Computed values

compound  symmetry  system  functional  result
SrAu5Si2Bi  P4/mmm  -  r²SCAN  calculated bandgap 0.00 eV
Er2LuC2  #164  -  r²SCAN  ρ_calc 8.98 g/cm3; signed distance to the hull of all other phases (positive above) -5 meV atom⁻¹
LaAs3O9  #63  -  r²SCAN  nearest-neighbour As–O distance 1.77 Å; nearest-neighbour La–O distance 2.37 Å
BaZnP2O7  P-1  interstitial H, in the growth that favours it most  r2SCAN with HSE06 band edges  formation energy ΔE_f with the Fermi level at the center of the bandgap 1.24 eV